tetragonal ZrTi2AgIn2 (I4/mmm, no. 139) by r2SCAN meta-GGA → wavenumber of the lowest-lying optical phonon at the Brillouin zone centre (negative if imaginary) 72.67 cm-1
Ag2Pb2Se3 (C2/m) by DFT (PBEsol) → wavenumber of the lowest-lying optical phonon at the Brillouin zone centre (negative if imaginary) 10.76 cm-1